- Ag₃Co₃Sb₄ (Pm, no. 6), NSP calculation: r²SCAN+rVV10 density ρ 9.19 g/cm³, cohesive energy E_c 3.58 eV per atom, density of states at the Fermi level 0.44 per eV per atom
- Ba3Zn3N4 (Pmmm): r2SCAN meta-GGA density ρ 5.47 g/cm³, energy relative to the most stable decomposition products 58 meV atom⁻¹, cohesive energy E_c 3.45 eV per atom, density of states at the Fermi level 0.21 per eV per atom
- Ti₂Sc₂O₇ (Cm, no. 8): r2SCAN meta-GGA density ρ 3.65 g/cm³, cohesive energy E_c 6.89 eV per atom
- WVSi₂ (Pm, no. 6): r2SCAN meta-GGA density ρ 8.83 g/cm³, energy relative to the most stable decomposition products 46 meV atom⁻¹, cohesive energy E_c 5.88 eV per atom, density of states at the Fermi level 0.53 per eV per atom